Calculated properties

| compound | symmetry | case | method | remark | result | lab value |
|---|---|---|---|---|---|---|
| LiGa(CO3)2 | No. 148 | - | HSE | - | calculated band gap 5.87 eV | - |
| SrIrCuGa | No. 160 | - | r²SCAN | - | average Bader volume of Sr 20.7 Å³; average Bader volume of Ir 28.5 Å³; average Bader volume of Cu 18.2 Å³; average Bader volume of Ga 18.1 Å³ | - |
| NdZn(100) (Pm-3m) grown on Si3Ge(110) (P-4m2) [diamond structure (100)] | - | - | r2SCAN+rVV10 | - | shortest distance across the interface 2.44 Å; interface dipole -1.41 eV | - |
| RbLi2SbBr6 | No. 148 | - | MACE-MPA-0 (machine-learned potential) | - | arithmetic mean of the Voigt and Reuss shear moduli 7.05 GPa; Hill-averaged Young's modulus 18.24 GPa; elastic modulus C11 25.97 GPa; elastic modulus C12 9.04 GPa; elastic modulus C13 8.27 GPa; elastic modulus C33 29.09 GPa | - |
| Sc2Zr2BiAs | No. 107 | - | r²SCAN | - | density of states at the Fermi energy including spin-orbit interaction 1.00 per eV per atom | - |
| BaRh2In (11-20) surface | No. 166 | slab thickness = 9.2 Å | r²SCAN | - | DOS near EF (about ±0.2 eV) 0.592 states/eV per atom | - |
| Mn2As3P5 | P1 | - | GGA-PBEsol | - | lowest zone-center optical phonon frequency (negative if imaginary) 122.1 cm⁻¹ | - |
| K2Pd3Tl | No. 166 | - | r²SCAN | - | number of 3p electrons per potassium atom in filled states 6.0; centroid of the occupied K 3p PDOS (EF = 0) -14.68 eV; number of 4d electrons per palladium atom in filled states 9.5; centroid of the occupied Pd 4d PDOS (EF = 0) -2.21 eV; number of 6s electrons per thallium atom in filled states 1.5; centroid of the occupied Tl 6s PDOS (EF = 0) -7.15 eV | - |
| C22H30MnN12O8 | P-1 | - | r2SCAN+rVV10 | - | effective mass of electrons 25.00 m_e | - |
| monoclinic Ga2S3 | Cc | - | HSE | - | calculated band gap 2.99 eV | band gap = 2.8 eV |
| Sr3Sc2O6 | No. 139 | - | r²SCAN | - | average volume per atom 15.1 A^3/atom | - |
| LaMgNi2Ga2 | No. 164 | - | r²SCAN | metallic, and in good metals electrons carry most of the heat | electronic thermal conductivity from the Wiedemann–Franz law at 300 K 27 W/(m·K); bulk-to-shear modulus ratio 2.20; longitudinal speed of sound 4.70 km/s; shear sound velocity 2.50 km/s; mean acoustic wave velocity 2.79 km/s; Debye temperature (ΘD) 317 K; minimum lattice thermal conductivity 0.79 W/(m·K) | - |
| Ca5MgZn4 | P4/mmm | - | r²SCAN | - | mean atoms-in-molecules (AIM) charge on Ca 1.27 e; mean atoms-in-molecules (AIM) charge on Mg -0.90 e; mean atoms-in-molecules (AIM) charge on Zn -1.36 e | - |
| ScPd (001) surface | No. 63 | slab thickness = 8.9 Å | HSEsol | doubtful: it includes the strain energy of another functional's geometry | specific surface energy 1.59 J/m^2 | - |
| BaPd4F12 | No. 229 | - | HSE | - | calculated band gap 0.00 eV | - |
| Mg2SiO4 | No. 164 | under biaxial strain of -1.6% in the (0001) plane | HSE06+BSE | - | binding energy E_bind of the lowest momentum-direct exciton 0.755 eV; refractive index at 589 nm including excitonic effects 1.718 | unstrained Mg2SiO4 (olivine): refractive index = 1.651 (at 589 nm, mean index) |
| Ti3Ta2B6 | No. 65 | - | r²SCAN | - | unscreened Drude plasma energy 4.21 eV; smallest eigenvalue of the unscreened plasma frequency tensor 3.10 eV; energy of the lowest plasmon mode 22.39 eV; solar absorptance αs (opaque) 46 %; daylight transmission at 10 nm thickness 24 %; width of the hyperbolic frequency range 0.00 eV | - |
| AmBr2F | No. 8 | - | r2SCAN+rVV10 | - | E_exf per unit area 12.6 meV Å⁻²; layer exfoliation energy (ΔE_exf) 46 meV per atom; IE (monolayer) 7.17 eV | - |
| LiLa2TaS4O2 | No. 1 | - | vdW-DF2 | - | hole effective mass (harmonic mean over directions) 0.880 m_e | - |
| Gd3RbTl2S6 | No. 12 | - | r²SCAN | - | magnetic moment per atom 1.75 μB per atom | - |
| CePaMoO6 | No. 163 | - | r2SCAN+U | - | average Bader volume of Ce 16.4 Å³; average Bader volume of Pa 15.8 Å³; average Bader volume of Mo 12.3 Å³; average Bader volume of O 14.2 Å³ | - |
| C13H8Co2MoO7 | No. 2 | - | r2SCAN+rVV10 | - | hole mass mh at 12 degrees from [111] 47 m_e | - |
| Gd3CoAlS7 | P63 | - | r²SCAN | - | modulus of rigidity 35.9 GPa; elastic modulus (E) 91.1 GPa; Poisson's ratio 0.27; crystal density 5.20 g cm⁻³; bulk modulus under hydrostatic loading 65.1 GPa; elastic anisotropy index Aᵁ 0.07 | - |
| LaScO3 | No. 167 | - | r²SCAN | has imaginary modes; without LO-TO splitting | top zone-centre optical mode 696 cm⁻¹ | - |